DFT results

compound	space group	theory	hole mass (harmonic mean over directions) [m_e]	shear modulus (Hill average) [GPa]	Young's modulus (Hill average) [GPa]	elastic constant C11 [GPa]	elastic constant C12 [GPa]
AgScSiSe4	I-4	PBEsol	1.923	9.29	25.47	45.93	37.39